DFT results

Calculations on WTeSe (space group R3m, No. 160) with r2SCAN+rVV10 yield a cell volume (hexagonal axes) of 207.5 Å³ and a number of formula units Z of 3. With r²SCAN, we obtain for YGa3N4 (space group P63/mmc, No. 194) a unit cell volume of 202.4 Å³ and a number of atoms in the cell of 16. Calculations on MoTiS4 (space group Cmmm, No. 65) with GGA-PBEsol yield a unit cell volume (Z = 2) of 220.9 Å³. Calculations on Sr3Au6Sn2Si (space group P-3m1, No. 164) with r²SCAN yield a unit cell volume of 308.6 Å³, a number of atoms in the cell of 12 and a volume per atom of 25.72 Å³. With r²SCAN, we obtain for aluminium phosphate (space group P-3, No. 147) a unit cell volume (Z = 8) of 1185 Å³. With r²SCAN, we obtain for Mg2Ir2B (space group Immm, No. 71) a unit cell volume of 144.5 Å³ and a number of atoms in the cell of 10. Calculations on TlPb4CuTe5 (space group I-4) with r²SCAN yield a unit cell volume (22 atoms) of 732.6 Å³. Calculations on CsNaHgBi (space group R3m) with r²SCAN (remark: doubtful) yield a volume of the conventional unit cell (hexagonal axes, Z = 3) of 495.1 Å³. Calculations on La2AsBi (space group C2/m, No. 12) with GGA-PBEsol yield a cell volume V (Z = 2) of 255.4 Å³. With HSE06+D3, we obtain for boron nitride (space group P63/mmc, No. 194) a cell volume (Z = 2) of 37.96 Å³. Calculations on InBiSb2 (space group P-4m2, No. 115) with GGA-PBE yield a unit-cell volume (Z = 1) of 166.0 Å³. Calculations on Rb2SiS3 (space group C2/m) with r2SCAN+rVV10 yield a unit cell volume (Z = 4) of 696.5 Å³.